DFT results

## lithium bromide (space group F-43m, #216), type: rock salt
the RPA on a second structure type (on r2SCAN's orbitals) results
RPA relative energy of the rock-salt structure: -4 meV atom⁻¹